Computed values

r²SCAN with HSE06's shift predicts that amorphous Si21.2Ba6.7B4.8Y4.5O62.9 (remark: a learned potential made the glass) has a calculated Tauc gap of 6.73 eV and a refractive index at 633 nm of 1.609.

r²SCAN with HSE06 band edges predicts that the gadolinium monosilicide/CdZnTe2(001) interface (remark: this method failed a lab check: a barrier's change between two contacts on one III–V crystal; this method failed a lab check: a barrier's change between two nitrides or other such compounds on Si or Ge; 4f levels left out) has an electron barrier of 0.44 eV and a hole barrier of 1.04 eV.

r2SCAN meta-GGA gives Hf2Ti2PdCu [Cmmm, no. 65] (1 + 1 superlattice) a density of states within about 0.4 eV of the Fermi level of 0.644 states/eV per atom.

HSE06 hybrid DFT gives In3TeIS [P3m1] (on the lattice of In3TeSeS) (remark: doubtful) a density of states within about 0.2 eV of the Fermi level of 0.391 states/eV per atom.

r2SCAN meta-GGA gives the (010) face of arsenopyrite-type FeAsTe (6.0 Å film) a surface energy of 1.03 J/m2.

r2SCAN meta-GGA predicts that TaPd12Au3 [P4/mmm] has a states at Fermi level with spin-orbit coupling of 0.82 per eV per atom.

PET-MAD-S 1.6 (machine-learned potential) predicts that W2IrRh3Al2 [I4mm, no. 107] has a transverse speed of sound in a polycrystal of 3.061 km/s and an elastic Debye temperature of 419.5 K.

r2SCAN meta-GGA predicts that the (11-20) face of Ba4PdCuZn2 [P-6m2, no. 187] (4.5 Å film) has a mean distance to the nearest neighbour of 2.795 Å, a distance between the film's outermost nuclei of 2.985 Å and a shortest distance between two atoms of 2.425 Å.

r2SCAN meta-GGA predicts that Ba2NiAsN [P4/mmm, no. 123] has an interband ε2 (0.5 eV) of 2.4, an interband ε2 (0.75 eV) of 2.8, an interband ε2 (1 eV) of 3.3, an interband ε2 (1.25 eV) of 3.7, an interband ε2 (1.5 eV) of 3.1 and an interband ε2 (2 eV) of 3.4.

r2SCAN meta-GGA gives LaCuGe3 [P2/m, no. 10] an electrons per atom (filled shells, La 5d) of 2.3, a band centre from the Fermi level (filled shells, La 5d) of -2.84 eV, an electrons per atom (filled shells, La 4f) of 0.2, a band centre from the Fermi level (filled shells, La 4f) of -1.86 eV, an electrons per atom (filled shells, Cu 3d) of 9.7 and a band centre from the Fermi level (filled shells, Cu 3d) of -3.87 eV.

r2SCAN meta-GGA predicts that W5Sb4 [I4/m] has a colour CIELAB (L*) of 72, a colour CIELAB (a*) of 2, a colour CIELAB (b*) of 1 and a colour CIELAB (C*) of 2.

r2SCAN meta-GGA predicts that Ti2MnPd9 [P4/mmm, no. 123] has a magnetisation of 0.29 T and a spin polarisation at Fermi level of -4 %.

r²SCAN+rVV10 gives indium(110) (I4/mmm)/copper diselenide (010) (Pnnm) a work of separation of 1.40 J/m², a shortest distance across of 2.61 Å and a contact potential of -1.11 eV.

r2SCAN meta-GGA gives Sm2Zn6Ge3 [P-62m, no. 189] a unscreened plasma energy of free electrons of 1.99 eV, a least unscreened plasma energy over polarisations of 1.81 eV, a lowest plasmon of 14.86 eV, a sunlight absorbed by an opaque piece of 43 %, a daylight through a 10 nm film of 10 % and a width of hyperbolic range of 0.00 eV.

r²SCAN+rVV10 predicts that Ag6InCl12 [R-3, no. 148] has a formation energy of -0.79 eV/atom.

r2SCAN meta-GGA gives NbW2Si6 [C222, no. 21] a permittivity at 633 nm (ε1) of 25 and a permittivity at 633 nm (ε2) of 21.

GGA-PBEsol gives RbLi2BrCl2 [Immm, no. 71] (-1.6% uniaxial strain along [010]) a volume of 23.7 Å³/atom.

r2SCAN meta-GGA predicts that Y2AgHg [Fm-3m, no. 225] has a unscreened plasma energy of free electrons of 4.34 eV, a lowest plasmon of 4.95 eV, a width of clear window above plasmon of 0.00 eV, a sunlight absorbed by an opaque piece of 47 %, a daylight through a 10 nm film of 39 % and a mean interband ε2 from 800 to 2500 nm of 22.

r2SCAN meta-GGA gives MgVIr2 [P4/mmm, no. 123] a net magnetic moment of 0.16 μB/atom.

r²SCAN+rVV10 shifted to the HSE06 gap predicts that CsCeMnSe3 [Cmcm] has an onset of direct absorption at 1 per μm of 3.00 eV, a calculated onset above band gap of 0.04 eV, an onset of direct absorption at 10 per μm of 4.68 eV, a direct absorption at 589 nm of 0.00 per μm and an efficiency of an ideal solar cell 0.5 μm thick by direct absorption of 3.3 %.

r2SCAN meta-GGA predicts that Mg6RuGa2 [P-62m, no. 189] has a site moments (Ru) of 0.88 μB.

r²SCAN+rVV10 with HSE06 band edges gives F on Se's site in Ba2YAlSe5 [P-1] (site 2i at 0.01 0.76 0.51) a transition level above valence band (+1/0) of 2.48 eV and a transition level below conduction band (+1/0) of 0.05 eV.

r2SCAN meta-GGA gives the 193Ir Mössbauer spectrum of Co4Ni15Ir [P4/mmm, no. 123] an isomer shift against Ir metal (Ir) of 0.66 mm/s.

B3LYP predicts that Ag16Al9B7S32 [I-4] (no spin) has a formation energy of -0.71 eV/atom.

r2SCAN meta-GGA gives NbWPd6 [Pmm2, no. 25] an electrons per atom (filled shells, Nb 4d) of 4.0, a band centre from the Fermi level (filled shells, Nb 4d) of -3.08 eV, an electrons per atom (filled shells, W 5d) of 4.7, a band centre from the Fermi level (filled shells, W 5d) of -3.01 eV, an electrons per atom (filled shells, Pd 4d) of 9.2 and a band centre from the Fermi level (filled shells, Pd 4d) of -3.61 eV.

r²SCAN+rVV10 predicts that HfTiS4 [P2/m] has a bulk over shear modulus of 1.40, a longitudinal sound speed of 4.08 km/s, a transverse sound speed of 2.47 km/s, a mean sound speed of 2.73 km/s, a Debye temperature of 296 K and a minimum lattice thermal conductivity of 0.66 W/(m K).

r²SCAN+rVV10 gives TcCCl7 [C2/m, no. 12] a formation energy of -0.70 eV/atom.

r2SCAN meta-GGA gives CaYO(BO3) [Pnma, no. 62] a volume of 12.8 Å³/atom.

r2SCAN meta-GGA predicts that Y3Mg3Pd2Zn [P-62m] has a resistivity times mean free path along worst axis of 25.5 ×10⁻¹⁶ Ω m².

r2SCAN meta-GGA gives the (01-18) surface of YIr3 [R-3m] a work function of 4.46 eV.

PET-MAD-S 1.6+D3(BJ) (machine-learned potential) predicts that Na3LuCl6 [R3, no. 146] (remark: without LO-TO splitting) has a highest zone-center phonon frequency of 268 cm-1.

r²SCAN+U+rVV10 gives Ti2IBr3 [Pmn21] an energy above hull of 11 meV/atom, a density of 4.35 g/cm³ and a formation energy with spin-orbit coupling of -1.335 eV/atom.